Simulation summary

crystal	space group	functional	result
hexagonal BaPtS3	P63/mmc	r2SCAN	energy above hull (E_hull) 63 meV per atom; energy of cohesion 4.49 eV atom⁻¹; calculated density 5.97 g/cm³; ΔEf with SOC -1.182 eV atom⁻¹
monoclinic CH6N5NaO3	C2/c	r²SCAN+rVV10	energy above hull (E_hull) 246 meV per atom; energy of cohesion 4.00 eV atom⁻¹; calculated density 1.74 g/cm³